DFT results

ZnMnS2 (P3m1) by r2SCAN shifted to the HSE06 gap -> photon energy hν at the 1 per micron onset of direct absorption 3.43 eV, theoretical energy difference ΔE (absorption onset minus band gap) 0.14 eV, photon energy hν at the 10 per micron onset of direct absorption 3.77 eV, 589 nm absorption coefficient due to k-conserving transitions 0.00 per μm, theoretical maximum power conversion efficiency of a 0.5 μm thick solar cell from direct absorption 1.6 %
RuLaB4 (Pbam, no. 55) by r²SCAN -> free-carrier plasma energy without interband screening 2.21 eV, minimum principal-axis bare plasma energy ħω_p,min 2.16 eV, lowest plasmon energy 19.11 eV, total solar absorptance of an opaque surface 56 %, daylight transmission at 10 nm thickness 26 %, energy width ΔE of the hyperbolic window 0.00 eV
InHgRbCl4 (P2_1/m, no. 11) by r2SCAN+rVV10 -> Rb 4p orbital occupancy per atom 6.0, barycentre of the filled part of the Rb 4p band referenced to the valence band edge E_v -9.96 eV, Hg 5d orbital occupancy per atom 10, barycentre of the filled part of the Hg 5d band referenced to the valence band edge E_v -4.29 eV, In 5s orbital occupancy per atom 0.8, barycentre of the filled part of the In 5s band referenced to the valence band edge E_v -7.30 eV
Mg2ScPN4 (Pmn21) by r²SCAN -> NN P–N separation 1.65 angstrom, NN Mg–N separation 2.03 angstrom, NN Sc–N separation 2.04 angstrom